| crystal | symmetry | functional | calculated electron polaron level relative to the valence band maximum, with any spin-orbit correction to Eg [eV] |
|---|---|---|---|
| Bi2O2(TeO3) | Aem2 | derived from HSE06, and from the study of self-trapping (r2SCAN+rVV10, with the carrier's self-interaction removed), with any spin-orbit correction | 2.31 |